Simulation summary

r2SCAN gives Ba2CaAu in Pmmn, #59 a unit cell volume of 358.9 Å³ and a number of atoms in the cell of 8.
r2SCAN predicts that TaW in Cmmm, #65 has a unit cell volume of 67.12 Å³ and a number of atoms in the cell of 4.
r2SCAN predicts that Ag4ClF3 in Pmmn, #59 has a volume of the conventional unit cell of 258.7 Å³, a number of atoms in the cell of 16 and a volume per atom of 16.17 Å³.
PBE predicts that Zn2SSe in P-4m2, #115 has a unit-cell volume of 87.23 Å³, a number of formula units Z of 1 and a volume per atom of 21.81 Å³.
MACE-MPA-0 (machine-learned potential) gives rock-salt TiN in Fm-3m a volume of the conventional unit cell of 76.22 Å³ and a number of formula units Z of 4.
LDA predicts that ordered In0.5Al0.5Sb0.25As0.75 in Cm, #8 has a unit cell volume (16 atoms) of 419.3 Å³.
PBEsol predicts that SiGe in I-4m2, #119 has a unit cell volume of 66.47 Å³, a number of formula units Z of 2 and a volume per atom of 16.62 Å³.
PBE predicts that Sc2Ta2GaAs in F222, #22 has a unit cell volume (24 atoms) of 438.5 Å³.